{"compound": "Hf4TiN5", "space_group": "R-3m", "system": "interstitial Be", "method": "r2SCAN", "binding energy of a single interstitial Be atom [eV]": -3.52, "lattice volume expansion due to a single beryllium interstitial [Å3]": 8.3, "net spin moment change of the simulation cell after inserting one beryllium atom [μB]": 0.00}